NaPSn (P6_3mc, no. 186) was studied in DFT-r2SCAN, where its unit-cell volume (Z = 2) equals 157.9 Å³ and its volume per atom equals 26.32 Å³.
Within DFT-PBEsol, Ni5Zn (P-62m, no. 189) is found to have a unit-cell volume of 64.36 Å³ and a number of atoms in the cell of 6.
Ag3MgSc (Cmcm, no. 63) was studied in DFT-r2SCAN, where its unit-cell volume (Z = 4) equals 368.2 Å³.
Within MACE-MPA-0 (machine-learned potential), NbPdV7 (Imm2, no. 44) is found to have a unit-cell volume (18 atoms) of 253.4 Å³ and a volume per atom of 14.08 Å³.
Within DFT-r2SCAN, CNRuTi (R-3m, no. 166) is found to have a unit-cell volume (hexagonal axes) of 242.8 Å³ and a number of atoms in the cell of 24.
Within EAM (force field), Co2Cu6NiPt7 (P1, no. 1) is found to have a unit-cell volume of 205.0 Å³, a number of formula units Z of 1 and a volume per atom of 12.81 Å³.
Within SevenNet-0 (machine-learned potential), Al2As3Ga (P3m1, no. 156) is found to have a unit-cell volume of 141.6 Å³, a number of formula units Z of 1 and a volume per atom of 23.59 Å³.
Within PET-OMat-S (machine-learned potential), GeSn (P3m1, no. 156) is found to have a unit-cell volume of 241.5 Å³ and a number of atoms in the cell of 8.
Within SevenNet-0+D3(BJ) (machine-learned potential), MgSn7O8 (Amm2) is found to have a unit-cell volume (Z = 2) of 549.3 Å³.
CaCl6MnRb (C2, no. 5) was studied in r2SCAN+U+rVV10, where its unit-cell volume equals 543.6 Å³ and its number of formula units Z equals 2.
HfN8TiZr6 (P2/m, no. 10) was studied in DFT-r2SCAN, where its unit-cell volume equals 187.3 Å³ and its number of formula units Z equals 1.
FeGa (P6/mmm, no. 191) was studied in TM, where its unit-cell volume equals 86.65 Å³, its number of formula units Z equals 3 and its volume per atom equals 14.44 Å³.
Within DFT-r2SCAN, ramsdellite titanium dioxide is found to have a unit-cell volume of 136.0 Å³ and a number of atoms in the cell of 12.
Within DFT-PBEsol, Au5Ga4Sb3 (R-3m, no. 166) is found to have a unit-cell volume (hexagonal axes) of 760.0 Å³, a number of formula units Z of 3 and a volume per atom of 21.11 Å³.
chromia (Cr2O3) (R32, no. 155) was studied in r2SCAN+U, where its unit-cell volume (hexagonal axes) equals 581.4 Å³, its number of formula units Z equals 12 and its volume per atom equals 9.690 Å³.
Within DFT (LDA), AlGaTe2 (P4/mmm, no. 123) is found to have a unit-cell volume (4 atoms) of 96.00 Å³.